Compound  Symmetry  Theory  Remark  Result
Rb3As  Fm-3m  r2SCAN  -  volume of the conventional unit cell (16 atoms) 602.1 Å³
Zr2HfSiO8  Cmmm  PBE  -  unit cell volume 280.0 Å³; number of atoms in the cell 24
Zn3Pb5Se4Te4  Cm  r2SCAN  -  unit cell volume 1115 Å³; number of atoms in the cell 32
ZrPbO4  I41/a  r2SCAN+rVV10  -  unit cell volume (Z = 4) 289.2 Å³
Au3NbS2Se2  Cmm2  PBEsol  doubtful  unit cell volume 412.8 Å³; number of formula units Z 2
HgGa2Te4  I-4  PBE  -  unit-cell volume (14 atoms) 471.6 Å³; volume per atom 33.69 Å³
Ba2Au3In4Bi  P-4m2  r2SCAN  -  unit cell volume (10 atoms) 278.2 Å³
HgIn2SnI4  C2/m  PBEsol  -  cell volume (16 atoms) 564.8 Å³
wurtzite ZnSe  P63mc  PET-OMAD-S+D3(BJ) (machine-learned potential)  -  volume of the conventional unit cell (4 atoms) 86.69 Å³; volume per atom 21.67 Å³
AgPd2Se3  P-3m1  r2SCAN+rVV10  -  unit-cell volume 240.4 Å³; number of atoms in the cell 12
ZnCr2Se4  Fd-3m  r2SCAN+D4  -  unit cell volume 1155 Å³; number of atoms in the cell 56
NaLuS2  R-3m  r2SCAN0  -  volume of the conventional unit cell (hexagonal axes) 259.4 Å³; number of formula units Z 3